First-principles data

According to HSE06, Al4 Gd1 In2 Y1 in P4/mmm has a unit cell volume of 168.4 Å³ and a number of atoms in the cell of 8.

According to PET-OMat-S (machine-learned potential), Fe3 In4 Ru1 Sc4 in Imm2 has a unit cell volume of 428.4 Å³ and a number of formula units Z of 2.

At the PET-OMat-S (machine-learned potential) level, Hf3 Mo1 Si4 in Pm shows a unit cell volume (8 atoms) of 130.8 Å³.

At the r2SCAN level, Ga3 O12 Rh5 in R3 shows a unit cell volume (hexagonal axes, 60 atoms) of 615.6 Å³ and a volume per atom of 10.26 Å³.

According to PBE, Ag in Cmcm has a unit cell volume of 75.06 Å³ and a number of atoms in the cell of 4.

According to PBE+D3(BJ), Cu1 O1 in P63/mmc has a unit cell volume of 151.2 Å³ and a number of formula units Z of 6.

At the r2SCAN+D4 level, CrB-type NbB in Cmcm shows a unit cell volume (Z = 4) of 90.64 Å³ and a volume per atom of 11.33 Å³.

According to r2SCAN, Mn1 N2 Ti4 in I4/mmm has a unit cell volume of 163.7 Å³ and a number of atoms in the cell of 14.

According to r2SCAN+D3(BJ)-ATM, Al4 Ge1 Hf1 O10 in Amm2 has a unit cell volume (32 atoms) of 332.4 Å³.

According to PBEsol, CdO in Fm-3m has a unit cell volume (8 atoms) of 104.2 Å³.

At the EAM (force field) level, Ag1 Ti2 Zr3 in P4/mmm shows a unit cell volume of 122.0 Å³ and a number of atoms in the cell of 6.

According to PBEsol, Ba2 Ce1 O6 Sn1 in Fm-3m has a unit cell volume (40 atoms) of 621.5 Å³.